Calculations on (H3O)LiSO4 in Pna21, orthorhombic with r2SCAN shifted to the HSE06 gap yield a photon energy at which the direct absorption coefficient reaches 1 μm⁻¹ of 8.77 eV, a calculated E_onset − Eg of 1.08 eV, a photon energy at which the direct absorption coefficient reaches 10 μm⁻¹ of 9.70 eV, a direct absorption coefficient at 589 nm of 0.00 per μm and an ideal PCE at 0.5 μm absorber thickness (direct transitions only) of 0.0 %.

Calculations on Ba3V(BO3)3 in R-3 with r2SCAN+U yield a ⟨V_Bader⟩(Ba) of 23.1 Å³, a ⟨V_Bader⟩(V) of 8.1 Å³, a ⟨V_Bader⟩(B) of 1.5 Å³ and a ⟨V_Bader⟩(O) of 14.6 Å³.

Calculations on MnV3O8 in Cm, monoclinic (temp. 600 K) with r2SCAN+U yield a 50% thermal conductivity accumulation frequency of 68 1/cm and a 90% thermal conductivity accumulation frequency of 290 1/cm.

Calculations on TaNiRuZn in F-43m, cubic with r2SCAN meta-GGA yield a total ms (with SOC) of 0.05 μB per formula unit.

Calculations on Ta2PdSi2 in Immm with optB88-vdW yield a N(E) within ~0.4 eV of EF of 0.314 states/eV per atom.

Calculations on Sc3Cu3Ga8 in Immm, orthorhombic with r2SCAN meta-GGA yield a nearest-neighbour Ga–Ga distance of 2.47 Å, a first-neighbor distance r(Cu–Ga) of 2.48 Å, a first-neighbor distance r(Sc–Cu) of 2.90 Å and a first-neighbor distance r(Sc–Ga) of 2.91 Å.

With HSE06 hybrid DFT, we obtain for HfTi5Ga6 (001) in Immm, orthorhombic (6.0 Å thick) a N(E) within ~0.2 eV of EF of 0.729 states/eV per atom.

With r2SCAN + SOC, we obtain for monoclinic GeAs in C2/m (remark: The undoped crystal's own electrons and holes change the coefficient by 10 μV/K or more up to 10¹⁹ per cm³ at 900 K, and the second set's often at heavier doping and lower temperature too. Those values hang on the gap, and on giving electrons and holes the same relaxation time. r2SCAN usually makes a gap too narrow. HSE06 gives these bands a gap of 0.93 eV) an intrinsic S(600 K) along the σ_max axis of 196 μV K⁻¹, an intrinsic S(900 K) along the σ_max axis of 169 μV K⁻¹, a S (undoped, second-best conducting axis, 600 K) of -233 μV K⁻¹, a S (undoped, second-best conducting axis, 900 K) of -141 μV K⁻¹, a Seebeck coefficient α without doping (third most conductive axis, T = 600 K) of -691 μV K⁻¹ and a Seebeck coefficient α without doping (third most conductive axis, T = 900 K) of -556 μV K⁻¹.

Calculations on LiNp2I8 in P-1, triclinic with r2SCAN+rVV10 yield a volume of 42 Å^3/atom.

With HSE06 + SOC, we obtain for ordered ZnTe0.5Se0.5 in P3m1, trigonal an undoped a-axis Seebeck coefficient at 600 K of -265 μV K⁻¹, an undoped a-axis Seebeck coefficient at 900 K of -206 μV K⁻¹, a Seebeck coefficient along c at zero doping and T = 600 K of -1000 μV K⁻¹ and a Seebeck coefficient along c at zero doping and T = 900 K of -701 μV K⁻¹.

With r2SCAN, with independent particles, we obtain for WRe3O in P-3m1 a 365 nm k value of the film of 2.51 and a real part of the film's complex refractive index at 365 nm of 3.75.

With r2SCAN meta-GGA, we obtain for MgCr5S8 in I-4m2, tetragonal (temp. 300 K) a phonon thermal conductivity in the a direction inside one 100 nm grain of 6.2 W m-1 K-1, an intragranular κ_lat along the b axis (grain size 100 nm) of 6.2 W m-1 K-1 and a κL along c in a single 100 nm grain of 4.8 W m-1 K-1.

With r2SCAN meta-GGA, we obtain for RhSbTe in P213 (at 300 K) a 3rd-order/2nd-order force ratio in percent for thermal displacements with classical statistics of 13, a 100 × τ_4ph⁻¹/τ_total⁻¹ for heat-carrying modes of 6 and a 100 × κC/(κP + κC) of 1.

Calculations on CsRb2TlCl6 in R-3, rhombohedral with r2SCAN+rVV10 yield a formation enthalpy of -1.8 eV/atom.

With HSE06 hybrid DFT, we obtain for SrCa2O3 in P-3m1, trigonal an electron Fermi-surface complexity factor calculated with the HSE06 hybrid functional of 3.5, a minimum eigenvalue of the electron effective mass tensor at the HSE06 level of 0.53 m_0, a HSE06 electron effective mass along the heaviest direction of 0.58 m_0, a min[E_CB2(k) − E_CB1(k)] for k near the CBM (HSE06) of 2.11 eV, an assured HSE06 conduction-band complexity factor of 3.5 and an assured conduction-band density of states effective mass at the HSE06 level of 1.26 m_0.

Calculations on Mg_Al in ordered AgGa0.5Al0.5Te2 in I-4, tetragonal (under the most favorable growth conditions for the defect) with r2SCAN+rVV10 with HSE06 band edges yield a formation energy in the 0 charge state with the Fermi level at the valence band maximum of 0.88 eV and a formation energy in the -1 charge state with the Fermi level at the valence band maximum of 0.93 eV.